Simulation summary

| formula | symmetry | case | method | remark | result |
|---|---|---|---|---|---|
| BeCdSi$_{2}$As$_{4}$ | I$\bar{4}$, tetragonal | -2.25% uniaxial deformation along [001] | WC | - | volume 21.1 Å³ per atom |
| Mg$_{3}$(SO$_{4}$)$_{2}$(OH)$_{2}$ | P4$_{3}$2$_{1}$2, tetragonal | - | r2SCAN | - | quadrupole coupling size (S) 2.50 MHz; highest NQR line (S) 1.39 MHz |
| Sc$_{3}$WHf$_{3}$N$_{8}$ | R$\bar{3}$m, rhombohedral | - | vdW-DF-C09 | - | density of states within about 0.4 eV of the Fermi level 0.291 states/eV per atom |
| KAuSe$_{2}$ | P4/mbm, tetragonal | - | r2SCAN | - | lowest optical phonon at the zone centre (negative if imaginary) 20.20 cm⁻¹; mean electronic relative permittivity 7.149; long-wavelength refractive index (mean over directions) 2.674 |
| Mg$_{3}$ZnO$_{4}$ | P4/mmm, tetragonal | - | HSE06 | - | theoretical band gap 4.50 eV |
| Sr$_{2}$TaN$_{3}$ | C2/c, monoclinic | interstitial N ($\mathrm{N_{i}}$) | r2SCAN with HSE06 band edges | further charges may be stable | zero phonon line (hole capture at charge -1) 2.20 eV; relaxation energy (hole capture at charge -1) 0.69 eV; mean phonon energy (hole capture at charge -1) 74 meV; lower bound on the Huang Rhys factor (hole capture at charge -1) 9.4; classical barrier to nonradiative capture (hole capture at charge -1) 0.82 eV; emission peak if radiative (hole capture at charge -1) 1.51 eV |
| LaMg6In6 | Immm | - | r2SCAN | - | electrons per atom (filled shells, La 5d) 2.4; band centre from the Fermi level (filled shells, La 5d) -2.05 eV; electrons per atom (filled shells, La 4f) 0.2; band centre from the Fermi level (filled shells, La 4f) -0.96 eV; electrons per atom (filled shells, In 5s) 1.5; band centre from the Fermi level (filled shells, In 5s) -5.41 eV |
| BaPdO3 | P63mc | - | HSE06 | - | theoretical least direct gap 3.54 eV; theoretical band gap with spin-orbit coupling 3.31 eV |
| chalcopyrite InAlAs$_{2}$ | - | - | r2SCAN + SOC | - | undoped conductivity over relaxation time (a, 900 K) 0.0017 ×10¹⁸ per Ω m s; undoped conductivity over relaxation time (c, 900 K) 0.0017 ×10¹⁸ per Ω m s |
| FePd$_{3}$ | Imm2, orthorhombic | - | r2SCAN | - | field gradient Vzz (Fe) 2.78 ×10²¹ V/m²; field gradient's asymmetry (Fe) 0.12 |
| Ac$_{2}$ClF$_{5}$ | Immm, orthorhombic | - | r2SCAN | - | electron density of states mass 0.52 m_e; effective density of conduction states at 300 K 9.5e+18 per cm³; distance to the next conduction band 1.24 eV; hole mass 9.8 m_e; hole density of states mass 13 m_e; effective density of valence states at 300 K 1.2e+21 per cm³ |
| pyrochlore Bi2Sn2O7 | Fd-3m | - | r2SCAN | - | electrons per atom (filled shells, Sn 5p) 0.9; band centre from the valence band top (filled shells, Sn 5p) -3.83 eV; electrons per atom (filled shells, O 2p) 5.0; band centre from the valence band top (filled shells, O 2p) -2.38 eV |